With PBEsol, we obtain for WGe2SiO8 in No. 143 a conventional cell volume of 242.6 Å³ and a number of formula units Z of 1.
With PBEsol, we obtain for SnSi3O8 in No. 65 a volume of the unit cell of 214.3 Å³ and a number of formula units Z of 2.